Computed values

compound	space group	functional	result
Ta2Nb10RuAu3	Pmmm, No. 47	DFT-r2SCAN	Vzz(Ta) -16.0 ×10²¹ V/m²; η of the EFG at Ta 0.87; absolute value of the nuclear quadrupole coupling constant of tantalum 1225 MHz; highest NQR transition frequency for Ta 241 MHz; Vzz(Ru) 0.48 ×10²¹ V/m²
Fr2EuAgBr6	Fm-3m, No. 225	r2SCAN+rVV10	Vzz(Fr) -0.37 ×10²¹ V/m²; η of the EFG at Fr 0.00; Vzz(Ag) -0.30 ×10²¹ V/m²; η of the EFG at Ag 0.00; Vzz(Br) 15.7 ×10²¹ V/m²; η of the EFG at Br 0.05